Simulation summary

r2SCAN+rVV10 run on P63mc CdSe(10-10) on I-42m Ag2BaGeS4(001) finished: work per unit area to separate the interface into two free surfaces = 0.504 J/m2, shortest nearest-neighbor distance across the interface = 2.66 Å, dipole-induced potential shift at the interface = 0.495 eV
r²SCAN run on PtRh₄Co₃ (P-6m2, No. 187) finished: shear modulus = 110 GPa, Young's modulus E = 288 GPa
r²SCAN run on Ga₄Ti₂Er (I4/mmm, No. 139) finished: imaginary part of the interband dielectric function at 0.5 eV = 56, imaginary part of the interband dielectric function at 0.75 eV = 42, imaginary part of the interband dielectric function at 1 eV = 29, imaginary part of the interband dielectric function at 1.25 eV = 21, imaginary part of the interband dielectric function at 1.5 eV = 18, imaginary part of the interband dielectric function at 2 eV = 21
HSE run on Bi3TaO7 (P-1), Sn on Bi's site, site 2i at 0.27 0.54 0.87 finished: (+/-) charge transition level above the VBM = 1.47 eV, (+/-) charge transition level below the CBM = 2.25 eV
r2SCAN+rVV10 run on InTmBa₂Se₅ (Cmc2₁, No. 36), 300 K finished: phonon frequency at 50% of cumulative κ_lat (grain size 100 nm) = 43 1/cm, phonon frequency at 90% of cumulative κ_lat (grain size 100 nm) = 104 1/cm
HSE run on β-Ga2O3 (C2/m), Be on Ga's site next to Ti on Ga's site (remark: the host may rearrange around Be_Ga–Ti_Ga(+2)) finished: net magnetic moment of the defect with charge +2 = 2 Bohr magnetons
r2SCAN+rVV10 with HSE06 band edges run on Al₂BiSe₄ (P4/nnc, No. 126), S-on-Se substitution finished: number of unpaired electrons in the +1 charge state = 1, number of unpaired electrons in the 0 charge state = 0.00
r2SCAN+rVV10 run on CsGdBeTe3 (Cmcm) finished: convex hull distance ΔE_hull = 29 meV atom⁻¹, atomisation energy per atom = 3.97 eV/atom, ρ_calc = 5.38 g cm⁻³, formation energy with SOC = -1.216 eV/atom